## C8H11ClCuN2O3S (P-1)
r²SCAN+rVV10 results
mean electron effective mass: 29.00 electron masses

## NaSrP (F-43m)
PBEsol results
mean electron effective mass: 0.21 electron masses

## CsKPdH6 (F-43m)
WC results
mean electron effective mass: 0.86 electron masses

## C2H7ClN4O4Se (P-1)
r²SCAN+D3(BJ) results
remark: doubtful
mean electron effective mass: 3.33 electron masses

## C4H4Ag2O4S (P2_1/c)
r²SCAN+rVV10 results
mean electron effective mass: 2.30 electron masses

## kyawthuite (bismuth antimonate)
r2SCAN results
mean electron effective mass: 0.75 electron masses

## Cs2MgBr4 (I4/mmm)
LDA results
mean electron effective mass: 0.34 electron masses

## La3CuZrS7 (P6_3), (10-10) plane strained biaxially by +2.4%
PBEsol results
mean electron effective mass: 0.99 electron masses

## barium oxide (P6_3/mmc)
r2SCAN results
mean electron effective mass: 0.65 electron masses
observed: BaO (phase not stated): electron mass = 0.86 m_e (500 to 700 K, polaron, Hall mobility)

## C16H18N2 (P-1)
r²SCAN+rVV10 results
mean electron effective mass: 3.20 electron masses

## Mo3S3SeTe2 (Cm)
TM results
mean electron effective mass: 0.76 electron masses

## NaTc12Br25 (P-1)
r²SCAN+rVV10 results
mean electron effective mass: 4.10 electron masses

## In2SnTe4 (I-4)
r²SCAN+rVV10 results
mean electron effective mass: 0.31 electron masses

## Na2NdBiTe4 (P2/m)
r²SCAN+rVV10 results
mean electron effective mass: 0.26 electron masses

## Pb8O3(B2O5)(BO3)2 (Aea2)
r2SCAN results
mean electron effective mass: 0.93 electron masses

## MoH2Br8 (C2/m)
r²SCAN+rVV10 results
mean electron effective mass: 1.30 electron masses

## Sr2ScMoO6 (P-1)
r²SCAN+U results
mean electron effective mass: 1.00 electron masses

## Cs2NaTlF6 (Fm-3m)
r2SCAN results
mean electron effective mass: 0.83 electron masses

## C2N2Te3 (Pnma)
rVV10 results
mean electron effective mass: 0.64 electron masses

## Rb2Pu2ZrTe6 (C2/m)
r²SCAN+rVV10 results
mean electron effective mass: 47.00 electron masses

## BiAsSe3 (R3m)
LDA (VWN) results
mean electron effective mass: 0.20 electron masses

## rock-salt PbSe (Fm-3m)
HSE06 + SOC results
mean electron effective mass: 0.07 electron masses
observed: electron mass = 0.3 m_e (average weighted mass)

## La3N2Cl3 (Cmcm)
r²SCAN+rVV10 results
mean electron effective mass: 1.10 electron masses

## PbMgGe2Cl8 (P-1)
r²SCAN+rVV10 results
mean electron effective mass: 1.00 electron masses